{"compound": "1T-TiS2", "method": "r2SCAN+D4", "sliding barrier ΔE_slide [meV/Å²]": 2.69, "energy barrier for interlayer sliding at the more resistant gap if two exist [meV/Å²]": 2.69}
{"compound": "YGeI", "space_group": "P-3m1", "method": "r2SCAN+rVV10", "sliding barrier ΔE_slide [meV/Å²]": 1.22, "energy barrier for interlayer sliding at the more resistant gap if two exist [meV/Å²]": 1.22}